Calculated properties

Sc₅GaTe₄ in #87; r2SCAN+rVV10; cell volume (Z = 2): 489.4 Å³
Cu₃AgGe₂Se₂Te₄ in #1; PET-OMat-S (machine-learned potential); cell volume (12 atoms): 322.2 Å³